Simulation summary

At the HSE06+SOC level, the MgS/ZnS0.6875Te0.3125 heterojunction, coherently strained to (001)-oriented ZnS0.6875Te0.3125 shows a calculated band gap of MgS of 4.558 eV. According to HSE06+SOC, the GaN/In0.375Al0.625N heterojunction, coherently strained to (0001)-oriented GaN has a calculated band gap of GaN of 3.22 eV. According to HSE06+SOC, the AlP0.5625Sb0.4375/GaAs heterojunction, coherently strained to (001)-oriented GaAs has a calculated band gap of AlP0.5625Sb0.4375 of 1.234 eV and a calculated band gap of GaAs of 1.304 eV.